mBJ run on stannite Cu2HgSiTe4 in I-42m, -0.8% uniaxial strain along [100] finished: calculated min. direct gap = 0.517 eV
r2SCAN+rVV10 run on antifluorite disodium selenide finished: magnetic moment = 0.00 Bohr magnetons per atom
r2SCAN meta-GGA run on Sr3Cu2RhO9 in P-3m1 (remark: With all its spins parallel, the crystal lies 35 meV per spin above this order in r2SCAN, which is far less than in the model. So its spins don't follow the model, and none of these values can be relied on) finished: Weiss constant θ = -157 K
r2SCAN meta-GGA run on WMo5N3 in P3m1 finished: volume = 12.0 A^3/atom
r2SCAN meta-GGA run on Sc3Rh5Pd2P2 in I4/mmm finished: average interband contribution to Im(ε) in the 800–2500 nm range = 30
r2SCAN+D4 run on Sb4Te3Se3 in R3m finished: magnetic moment = 0.00 Bohr magnetons per atom
r2SCAN+rVV10 run on Ba3As4P in Pnma finished: density of states at the Fermi level = 0.10 per eV per atom
PET-OMAD-S+D3(BJ) (machine-learned potential) run on ordered In0.2Al0.8As0.2P0.2Sb0.6 in P1 finished: volume = 25.8 A^3/atom
r2SCAN+U run on Fr2NaPuI6 in Fm-3m finished: average Bader volume per Fr atom = 50.8 Å3, average Bader volume per Na atom = 9.8 Å3, average Bader volume per Pu atom = 22.5 Å3, average Bader volume per I atom = 56.6 Å3
r2SCAN meta-GGA run on FrLa(SeO4)2 in P-3 finished: volume = 21.3 A^3/atom
r2SCAN+U run on CaLaMnCrO6 in Pc finished: local magnetic moment on Mn = 2.51 μ_B, local magnetic moment on Cr = -2.36 μ_B
r2SCAN+U+rVV10 run on NiMn2O6 in C2/m finished: electron effective mass parallel to the layers = 1.6 mₑ, me* (DOS) = 1.6 mₑ, conduction-band effective DOS at 300 K = 4.9e+19 per cm³, energy separation to the next conduction band of the same spin = 0.07 eV, energy offset to the CBM of the other spin channel = 0.37 eV, hole effective mass = 4.1 mₑ